{"compound": "SrCrCuAs2", "space_group": "I-4m2", "method": "r2SCAN + spin-orbit coupling", "magnetocrystalline anisotropy constant [MJ/m³]": 0.12, "magneto-crystalline anisotropy energy E_MCA [meV per magnetic atom]": 0.079, "μ₀H_K [T]": 0.91, "hardness parameter κ": 1.16, "BH_max limit [kJ/m³]": 23, "magnetic polarization J (spin only) [T]": 0.34}
{"compound": "Zr2TiAu", "space_group": "P42/mmc", "method": "r²SCAN", "Zr 4d projected DOS at the Fermi level (states/eV per Zr atom)": 0.76, "Ti 3d projected DOS at the Fermi level (states/eV per Ti atom)": 1.11, "Au 5d projected DOS at the Fermi level (states/eV per Au atom)": 0.12}